Calculated properties

When O on F's site in SbO2F (Cc) is calculated with r2SCAN with HSE06 band edges (remark: further charges may be stable), the E(0/-) - E$_{VBM}$ is 1.53 eV and the E$_{CBM}$ - E(0/-) is 1.70 eV.